Computed values

At the r²SCAN level, Mg2IrAl in P63/mmc shows a compression modulus of 103 GPa.

According to r²SCAN+rVV10, Cs3HF2 in P-3m1 has an energy separation between the two highest valence bands of 2.63 eV.

According to r²SCAN, YMg2S3 in P-3m1 has a density of states at the Fermi level of 0.21 per eV per atom.

At the HSE06+D3(BJ) level, C5H10N2O6 in P21 shows a computed VBM–CBM gap of 6.61 eV.